Formula  Symmetry  Functional  Result  expt.
AcAl(PO4)2  C2/m, no. 12  r2SCAN shifted to the HSE06 gap  n(0) 1.68; optical dielectric constant 2.81; refractive index n (λ = 589 nm) 1.69; long-wavelength refractive-index anisotropy 0.037; birefringence Δn at 589 nm 0.038; Abbe number (ν_d) 80  -
iron(III) fluoride (FeF3)  P6/mmm, no. 191  r2SCAN+U shifted to the HSE06 gap  n(0) 1.49; optical dielectric constant 2.23; refractive index n (λ = 589 nm) 1.51; long-wavelength refractive-index anisotropy 0.018; birefringence Δn at 589 nm 0.020; Abbe number (ν_d) 31  FeF3 (rhombohedral, R-3c): refractive index 1.54 (single crystal, at 525 nm)
ordered TlGa0.5Al0.5S2  I-4, no. 82  r2SCAN shifted to the HSE06 gap with spin–orbit coupling  n(0) 2.54; optical dielectric constant 6.43; refractive index n (λ = 589 nm) 2.73; long-wavelength refractive-index anisotropy 0.211; birefringence Δn at 589 nm 0.252; direct-transition absorption onset at α = 1 × 10⁴ cm⁻¹ 2.85 eV  -
HgAsP  P1, no. 1  r2SCAN shifted to the HSE06 gap  n(0) 4.29; optical dielectric constant 18.4; refractive index n (λ = 589 nm) 4.47; long-wavelength refractive-index anisotropy 0.363; birefringence Δn at 589 nm 1.034; direct-transition absorption onset at α = 1 × 10⁴ cm⁻¹ 0.79 eV  -